crystal & space group & method & result \\
\hline
La8Ge3AsTe4 & R-3m & r2SCAN+rVV10 & (ρλ)_max (worst transport axis) 54.2 ×10⁻¹⁶ Ω m² \\
AlZn$_2$Pt$_3$ & Cmmm, orthorhombic & DFT-r2SCAN & (ρλ)_max (worst transport axis) 17.8 ×10⁻¹⁶ Ω m² \\
RhZn4 & I4/m & DFT-r2SCAN & (ρλ)_max (worst transport axis) 11.2 ×10⁻¹⁶ Ω m² \\
InAg$_5$Mg$_3$ & P6$_3$/mcm, hexagonal & DFT-r2SCAN & (ρλ)_max (worst transport axis) 17.2 ×10⁻¹⁶ Ω m² \\
Rh$_2$Ni$_5$W & C2/m, monoclinic & DFT-r2SCAN & (ρλ)_max (worst transport axis) 21.7 ×10⁻¹⁶ Ω m² \\
In$_3$CuSc$_{12}$ & P4/mmm, tetragonal & DFT-r2SCAN & (ρλ)_max (worst transport axis) 33.8 ×10⁻¹⁶ Ω m²; spin polarization P of the electric current 18 % \\
Sn$_3$InLa$_{12}$ & P4/mmm, tetragonal & DFT-r2SCAN & (ρλ)_max (worst transport axis) 17.9 ×10⁻¹⁶ Ω m²; spin polarization P of the electric current 2 % \\
ZrFeAl & Imma & DFT-r2SCAN & (ρλ)_max (worst transport axis) 24.6 ×10⁻¹⁶ Ω m²; spin polarization P of the electric current 8 % \\
BiAg$_3$ & P6$_3$/mmc, hexagonal & DFT-r2SCAN & (ρλ)_max (worst transport axis) 17.2 ×10⁻¹⁶ Ω m² \\
Sn$_2$Mg$_5$Sr & Immm, orthorhombic & DFT-r2SCAN & (ρλ)_max (worst transport axis) 52.0 ×10⁻¹⁶ Ω m² \\
IrLaAs & I4$_1$md, tetragonal & DFT-r2SCAN & (ρλ)_max (worst transport axis) 29.1 ×10⁻¹⁶ Ω m² \\
Zr2Ta4Zn3C3 & C2/c & DFT-r2SCAN & (ρλ)_max (worst transport axis) 30.3 ×10⁻¹⁶ Ω m² \\
Pt$_6$RhNi & P4/mmm, tetragonal & DFT-r2SCAN & (ρλ)_max (worst transport axis) 7.60 ×10⁻¹⁶ Ω m²; spin polarization P of the electric current 8 % \\
AgPd$_4$Mn$_3$ & Pmmm, orthorhombic & DFT-r2SCAN & (ρλ)_max (worst transport axis) 29.9 ×10⁻¹⁶ Ω m²; spin polarization P of the electric current 36 % \\
hexagonal Pd$_2$Ge & P$\bar{6}$2m, hexagonal & DFT-r2SCAN & (ρλ)_max (worst transport axis) 19.8 ×10⁻¹⁶ Ω m² \\
Ba3Sn2Ge4 & C2/m & DFT-r2SCAN & (ρλ)_max (worst transport axis) 486 ×10⁻¹⁶ Ω m² \\